First-principles data

PBEsol+SOC predicts that YFe₂Zn (R3m) has a DOS within ~0.2 eV of E_F of 0.737 states/eV per atom, a maximum atom-resolved spin moment of 1.424 μB and a largest absolute orbital contribution to an atom's magnetic moment of 0.019 μB.
r2SCAN-L gives Ti3Cu4SiGe (P-6) (on the lattice of Hf3Cu4SiGe) a DOS within ~0.2 eV of E_F of 0.528 states/eV per atom.
WC predicts that Nb₃WCN₂ (Imm2) has a DOS within ~0.2 eV of E_F of 0.365 states/eV per atom.
WC predicts that TaCr5 (Cmmm) has a DOS within ~0.2 eV of E_F of 0.601 states/eV per atom.
HSE12s gives RuCuTi₂ (Fm3̄m) a DOS within ~0.2 eV of E_F of 0.498 states/eV per atom and a mean carrier speed at the Fermi energy of 4.109 10⁵ m/s.
DFT (LDA) predicts that ordered CoGa₀.₅Al₀.₅ (P4/mmm) has a DOS within ~0.2 eV of E_F of 0.567 states/eV per atom and a mean carrier speed at the Fermi energy of 2.567 10⁵ m/s.
MVS predicts that Rh2CoPb (I4/mmm) has a DOS within ~0.2 eV of E_F of 1.064 states/eV per atom, a mean carrier speed at the Fermi energy of 2.555 10⁵ m/s, a DOS spin polarization near E_F of -69.80 % and a maximum atom-resolved spin moment of 2.102 μB.
BEEF-vdW gives Ti4ZnCoN2 (Amm2) (-2.4% biaxial strain in the (010) plane) a DOS within ~0.2 eV of E_F of 0.581 states/eV per atom.
DFT (LDA) gives HfAu₄Cd (C2/m) a DOS within ~0.2 eV of E_F of 0.319 states/eV per atom.
DFT-PBEsol gives Fe₅Co₂Ni (R3m) (+2.4% biaxial strain in the (0001) plane) a DOS within ~0.2 eV of E_F of 1.077 states/eV per atom, a DOS spin polarization near E_F of -64.45 %, a maximum atom-resolved spin moment of 2.671 μB, an elastic strain energy of 17.32 meV/atom and a mean in-plane stress (negative in compression) of 9.990 GPa.
DFT-PBEsol predicts that SrCaRh₂Ge₂ (P4mm) has a DOS within ~0.2 eV of E_F of 0.594 states/eV per atom, a G_VRH of 35.31 GPa, a VRH Young's modulus of 86.45 GPa, a single-crystal elastic constant C11 of 143.4 GPa, a single-crystal elastic constant C12 of 54.31 GPa and a single-crystal elastic constant C13 of 38.23 GPa.
DFT (r2SCAN) predicts that Cu₂Ge₂SSe₃ (I4/mmm) (at 4 GPa) has a DOS within ~0.2 eV of E_F of 0.460 states/eV per atom.
BLYP predicts that Cu₅WSi₄ (P4/mmm) (remark: doubtful) has a DOS within ~0.2 eV of E_F of 0.528 states/eV per atom.
r2SCAN+rVV10 gives alpha-ThSi2-type lanthanum digermanide (I4₁/amd) a DOS within ~0.2 eV of E_F of 0.368 states/eV per atom.
mBEEF predicts that CoPt₈ (I4/mmm) (at 5 GPa) has a DOS within ~0.2 eV of E_F of 1.022 states/eV per atom, a DOS spin polarization near E_F of -14.40 % and a maximum atom-resolved spin moment of 2.312 μB.
DFT (r2SCAN) predicts that Zr₅Cu₃ (P4/mmm) (+1.5% biaxial strain in the (001) plane) has a DOS within ~0.2 eV of E_F of 0.867 states/eV per atom, an elastic strain energy of 3.426 meV/atom and a mean in-plane stress (negative in compression) of 1.881 GPa.